Computed values

Calculations on cubic LiAl$_{7}$ (#225) (temperature: 300) with self-consistent phonons (a learned potential corrected by PBEsol, on DFT's structure as the potential relaxed it when warm) yield a static ω$_{min}$ in the superlattice (300 K, SCPH, PBEsol-corrected MLIP) of 73 cm⁻¹, a static-limit frequency of the softest cell-doubling zone-boundary mode at 300 K from SCPH with a PBEsol-corrected interatomic potential of 107 cm⁻¹, a static frequency of the lowest zone-centre optic mode at 300 K from SCPH using a potential corrected to PBEsol of 135 cm⁻¹, an anharmonicity measure σ at 300 K including zero-point motion (SCPH, PBEsol-corrected potential) of 0.26, a volume per atom at 300 K (SCPH, PBEsol-corrected ML potential) of 16.49 A^3/atom and a lattice vibrational contribution to the free energy at 300 K within SCPH on a PBEsol-corrected potential of 5.3 meV/atom.

Calculations on tetragonal BaAg$_{2}$GeAs (#107) with r2SCAN yield a room-temperature resistivity of 24.3 μΩ-cm.

With Boltzmann equation in r²SCAN+U, we obtain for orthorhombic YCoO$_{3}$ a Tr(κ$_{ph}$)/3 at 300 K from the phonon Boltzmann equation at the r2SCAN+U level of 10.85 W/(m K) and a relative contribution of phonon coherences to the lattice thermal conductivity at 300 K (BTE, r2SCAN+U) of 4 %.

With r2SCAN, we obtain for beta-B2O3 (Cmc21) an energy above the convex hull of competing phases of 11 meV/atom.